DFT results

InSnCu$_{4}$ (F$\bar{4}$3m) / HSE06 hybrid DFT / conventional cell volume 370.1 Å³ / number of formula units Z 4
hcp Pt (P63/mmc) / r2SCAN meta-GGA / cell volume 30.83 Å³ / number of atoms in the cell 2
BaPbS$_{2}$ (Pm) / PET-MAD-S 1.6 (machine-learned potential) / cell volume V 123.8 Å³ / number of atoms in the cell 4
thallous selenide (P31m) / r²SCAN+rVV10 / unit cell volume (Z = 3) 277.5 Å³
Sn$_{4}$SSe$_{3}$ (Pm) / rev-vdW-DF2 / volume of the conventional unit cell 212.8 Å³ / number of formula units Z 1 / volume per atom 26.60 Å³
Ti$_{3}$Mn$_{3}$Ir$_{2}$RhSn$_{3}$ (Imm2) / PET-OMat-S (machine-learned potential) / unit cell volume (24 atoms) 361.9 Å³
LaLuY2O6 (I-42m) / DFT (PBEsol) / cell volume V 288.5 Å³ / number of atoms in the cell 20
NaBaSeF (P4/nmm) / r²SCAN+rVV10 / cell volume 190.6 Å³ / number of formula units Z 2
Zn2SnGeO6 (R3) / r2SCAN meta-GGA / cell volume V (hexagonal axes, 30 atoms) 310.5 Å³ / volume per atom 10.35 Å³
PdNiSi$_{2}$ (Pmn2$_{1}$) / DFT (PBEsol) / volume of the unit cell 105.9 Å³ / number of formula units Z 2 / volume per atom 13.24 Å³
RbLiTeCl6 (P312) / HSE06 hybrid DFT / unit cell volume (Z = 1) 286.4 Å³
AlB2-type yttrium diboride (P6/mmm) / rVV10 / unit-cell volume 36.63 Å³ / number of formula units Z 1
Fe8MnNi (P3m1) / r2SCAN meta-GGA / unit cell volume (Z = 1) 122.7 Å³
cubic Ag2O (Pn-3m) / r2SCAN meta-GGA / unit cell volume (6 atoms) 107.4 Å³
BaSrAu$_{2}$As$_{2}$ (Pnnm) / r2SCAN meta-GGA / cell volume V (12 atoms) 314.6 Å³
strontium carbonate (R3m) / r²SCAN+D3(BJ)-ATM / unit-cell volume (hexagonal axes, Z = 3) 189.5 Å³
Ba$_{2}$PbScTi$_{2}$O$_{9}$ (P$\bar{3}$m1) / r2SCAN meta-GGA / conventional cell volume (Z = 1) 197.2 Å³ / volume per atom 13.15 Å³
Be$_{3}$ZnSe$_{4}$ (P$\bar{4}$3m) / DFT (PBEsol) / unit cell volume 145.6 Å³ / number of atoms in the cell 8 / volume per atom 18.20 Å³
Sr$_{5}$V$_{5}$O$_{14}$ (P$\bar{3}$m1) / PBE+U / cell volume V (Z = 1) 335.3 Å³
ZrWSiN (R3m) / PET-OMat-S (machine-learned potential) / volume of the conventional unit cell (hexagonal axes) 173.6 Å³ / number of formula units Z 3
CaIrRuSn2 (I-4m2) / PET-OMAD-S (machine-learned potential) / volume of the conventional unit cell (Z = 2) 213.8 Å³
FePd$_{2}$ (I4/mmm) / r2SCAN meta-GGA / unit cell volume 84.90 Å³ / number of formula units Z 2
Zr4CN3 (Pm-3m) / r2SCAN meta-GGA / volume of the unit cell (Z = 1) 98.40 Å³
AlN (F-43m) / HSE06+D3 / unit cell volume 81.36 Å³ / number of formula units Z 4 / volume per atom 10.17 Å³
SrCaHfRuO$_{6}$ (I$\bar{4}$) / DFT (PBEsol) / unit cell volume (20 atoms) 246.6 Å³
Pb$_{3}$Si$_{4}$C$_{3}$ (R3m) / r2SCAN meta-GGA / volume of the unit cell (hexagonal axes) 603.1 Å³ / number of formula units Z 3
Cd2Zr3O8 (C2/m) / r2SCAN meta-GGA / volume of the unit cell 368.9 Å³ / number of atoms in the cell 26
magnesium orthosilicate (P$\bar{3}$m1) / DFT-LDA / cell volume 141.6 Å³ / number of atoms in the cell 14
Pb$_{2}$SSe (R$\bar{3}$m) / PET-OMat-S (machine-learned potential) / cell volume V (hexagonal axes) 342.2 Å³ / number of formula units Z 3
CeRu2Si2 (I4/mmm) / MS2 / unit-cell volume (Z = 2) 167.7 Å³
NbMoWReSe$_{8}$ (Pmm2) / r²SCAN+D3(BJ) / unit cell volume (Z = 1) 246.3 Å³
potassium tricyanomethanide (R3m) / r²SCAN+rVV10 / cell volume (hexagonal axes, Z = 6) 583.7 Å³